Calculations on CaPd (Cmcm) with r2SCAN meta-GGA yield a volume of the unit cell (Z = 4) of 185.5 Å³.
With r2SCAN+D3(BJ), we obtain for LaAlTa2O8 (Imm2) a unit cell volume (24 atoms) of 313.3 Å³.
With r2SCAN+rVV10, we obtain for yttrium oxytungstate (Y2WO6) (C2/c) a conventional cell volume of 902.9 Å³ and a number of atoms in the cell of 72.
Calculations on Ta2Nb4CN2 (C2) with SevenNet-0 (machine-learned potential) yield a cell volume V of 250.5 Å³, a number of atoms in the cell of 18 and a volume per atom of 13.92 Å³.